First-principles data

[DFT-r2SCAN] LiLuCu2F8 (I422): net magnetic moment = 0.00 μB/formula unit
[r2SCAN+rVV10] SbAs3Te6 (Cm): net magnetic moment per formula unit = 0.00 μB
[DFT-r2SCAN] NiRuAs4 (P2/m): net moment per formula unit = 0.38 μB
[rev-vdW-DF2] Ta4SeS (P4mm): net moment = 0.00 μB/formula unit
[DFT-PBE] Cs5GdS4 (P-421c): net magnetic moment per formula unit = 7.0 μB
[DFT-PBE] Fe3Pd (P-6m2) (remark: another spin order may be lower): net moment per formula unit = 8.42 μB
[DFT-r2SCAN] CrCTe (Pmn21) (remark: another spin order may be lower): net magnetic moment per formula unit = 2.25 μB
[DFT-r2SCAN] Ba2AgRhO6 (I4/m): magnetic moment per formula unit = 3.30 μB